{"compound": "Ir1 Sn1 Te4", "space_group": "C2/m", "system": "P2/m configuration, 0% heteroatomic pairs", "method": "DFT (PBEsol)", "relative energy vs. C2/m ordering [meV/atom]": 45.45}